Simulation summary

According to HSE06 with r2SCAN's spin-orbit shift, a bilayer with SnSe2 on top of MoSi2N4 has a theoretical lower sheet's gap of 2.40 eV and a theoretical upper sheet's gap of 1.45 eV.
According to HSE06 with r2SCAN's spin-orbit shift, a bilayer with PtO2 on top of InSe has a theoretical lower sheet's gap of 2.39 eV and a theoretical upper sheet's gap of 3.43 eV.
At the HSE06 with r2SCAN's spin-orbit shift level, a bilayer with ZrSe2 on top of PtSTe (remark: unreliable, as it has next to no gap) shows a theoretical lower sheet's gap of 1.230 eV and a theoretical upper sheet's gap of 1.075 eV.